crystal & symmetry & method & result \\
\hline
WSO6 & P6/mmm & DFT (LDA) & volume of the unit cell 298.8 Å³; number of atoms in the cell 24; volume per atom 12.45 Å³ \\
ThB2O5 & I-42d, tetragonal & DFT-HSE06 & unit cell volume (64 atoms) 615.7 Å³ \\
Cu3TeS3Cl & R3m, rhombohedral & DFT-r2SCAN & unit cell volume (hexagonal axes, 24 atoms) 480.0 Å³; volume per atom 20.00 Å³ \\
CaMgPd2Al2 & P-3m1, trigonal & DFT-PBEsol & cell volume (Z = 1) 113.1 Å³; volume per atom 18.84 Å³ \\